{"compound": "Mg₂YCo₂", "space_group": "I4/mmm, no. 139", "method": "PBEsol+DMFT", "coefficient of the T-linear term in the electronic heat capacity [mJ/(mol K²)]": 54.40}
{"compound": "Ag₅Sb", "space_group": "C2/m, no. 12", "method": "r2SCAN", "energy above the ground-state hull [meV per atom]": 58, "atomization energy per atom [eV/atom]": 2.76, "N(EF) [per eV per atom]": 0.31, "γ_bare [mJ/(mol K²)]": 4.32, "density [g/cc]": 9.78, "spin-orbit-corrected formation energy per atom [eV/atom]": 0.060}
{"compound": "Y2Ir5InB2", "space_group": "P4/mbm", "method": "r2SCAN", "energy above the ground-state hull [meV per atom]": 0.0, "atomization energy per atom [eV/atom]": 6.62, "N(EF) [per eV per atom]": 0.23, "γ_bare [mJ/(mol K²)]": 5.4, "density [g/cc]": 14.11, "spin-orbit-corrected formation energy per atom [eV/atom]": -0.734}
{"compound": "K₃BP₂", "space_group": "C2/c, no. 15", "method": "r2SCAN+rVV10", "heat capacity Cv at 50 K [J/(mol K)]": 57.0, "heat capacity Cv at 100 K [J/(mol K)]": 96.6, "heat capacity Cv at 200 K [J/(mol K)]": 122.4, "heat capacity Cv at 298 K [J/(mol K)]": 132.0, "heat capacity Cv at 600 K [J/(mol K)]": 142.8, "heat capacity Cv at 1000 K [J/(mol K)]": 147.0}
{"compound": "Y₂AuGe", "space_group": "P2₁/m, no. 11", "method": "r2SCAN", "energy above the ground-state hull [meV per atom]": 29, "atomization energy per atom [eV/atom]": 4.85, "N(EF) [per eV per atom]": 0.70, "γ_bare [mJ/(mol K²)]": 6.64, "density [g/cc]": 7.82, "spin-orbit-corrected formation energy per atom [eV/atom]": -0.982}
{"compound": "VB₂ (vanadium diboride)", "space_group": "R3̄m, no. 166", "experimental value": "VB2 (P6/mmm): Sommerfeld coefficient 4.74 mJ/(mol K²)", "method": "PBEsol+DMFT", "coefficient of the T-linear term in the electronic heat capacity [mJ/(mol K²)]": 4.413}
{"compound": "Sc₃CrC₄", "space_group": "Immm, no. 71", "method": "r2SCAN", "energy above the ground-state hull [meV per atom]": 0.0, "atomization energy per atom [eV/atom]": 6.31, "N(EF) [per eV per atom]": 0.07, "γ_bare [mJ/(mol K²)]": 1.36, "density [g/cc]": 4.22}
{"compound": "melt-quenched amorphous 59.9ZrO₂·11.4Ta₂O₅·20.4TiO₂·8.4Al₂O₃", "method": "r2SCAN+rVV10", "remark": "a learned potential made the glass", "vibrational entropy at 300 K [k_B per atom]": 2.18, "zero-point vibrational energy [meV per atom]": 73.0}
{"compound": "WRuCoPt", "space_group": "Pmmm, no. 47", "method": "PBEsol+DMFT", "coefficient of the T-linear term in the electronic heat capacity [mJ/(mol K²)]": 12.524}
{"compound": "Bi₂NiO₆", "space_group": "P4₂/mnm, no. 136", "method": "r2SCAN+U", "phonon entropy at 50 K [J/(mol K)]": 13.5, "phonon entropy at 100 K [J/(mol K)]": 51.3, "phonon entropy at 200 K [J/(mol K)]": 127.8, "phonon entropy at 298 K [J/(mol K)]": 191.7, "phonon entropy at 600 K [J/(mol K)]": 329.4, "phonon entropy at 1000 K [J/(mol K)]": 439.2}
{"compound": "CdSiP2", "space_group": "I-42d", "experimental value": "linear thermal expansion coefficient 11 10⁻⁶/K (along a, 300 to 570 K), standard entropy 122.2 J/(mol K)", "method": "PBEsol", "direction-averaged CLTE at room temperature [10⁻⁶/K]": 4.168, "mean Gruneisen parameter ⟨γ⟩ (300 K)": 0.612, "Cp at room temperature [J/(mol K)]": 85.52, "entropy at 298.15 K [J/(mol K)]": 107.72}
{"compound": "Ca₃GaAlGe₂", "space_group": "Imm2, no. 44", "method": "r2SCAN", "energy above the ground-state hull [meV per atom]": 0.0, "atomization energy per atom [eV/atom]": 3.58, "N(EF) [per eV per atom]": 0.24, "γ_bare [mJ/(mol K²)]": 3.99, "density [g/cc]": 3.53}
{"compound": "Zr₃Zn₂Al₃", "space_group": "Cmcm, no. 63", "method": "r2SCAN", "energy above the ground-state hull [meV per atom]": 39, "atomization energy per atom [eV/atom]": 4.34, "N(EF) [per eV per atom]": 0.38, "γ_bare [mJ/(mol K²)]": 7.28, "density [g/cc]": 5.57}
{"compound": "Pd₈CuZn₂", "space_group": "C2/m, no. 12", "method": "r2SCAN", "energy above the ground-state hull [meV per atom]": 22, "atomization energy per atom [eV/atom]": 3.87, "N(EF) [per eV per atom]": 0.73, "γ_bare [mJ/(mol K²)]": 18.9, "density [g/cc]": 11.01}
{"compound": "AlB₂ (aluminum diboride)", "space_group": "P6/mmm, no. 191", "experimental value": "heat capacity 43.64 J/(mol K) (AlB2 type)", "method": "PBEsol", "lowest optical phonon frequency at Γ (imaginary shown as negative) [cm⁻¹]": 295.4, "direction-averaged CLTE at room temperature [10⁻⁶/K]": 9.009, "linear thermal expansion coefficient perpendicular to the c axis at room temperature [10⁻⁶/K]": 5.729, "linear expansion coefficient α∥c at room temperature [10⁻⁶/K]": 15.57, "mean Gruneisen parameter ⟨γ⟩ (300 K)": 1.614, "Cp at room temperature [J/(mol K)]": 48.54}
{"compound": "MgTiPd6", "space_group": "P4/mmm", "method": "r2SCAN", "energy above the ground-state hull [meV per atom]": 0.0, "atomization energy per atom [eV/atom]": 4.46, "N(EF) [per eV per atom]": 0.77, "γ_bare [mJ/(mol K²)]": 14.56, "density [g/cc]": 9.85}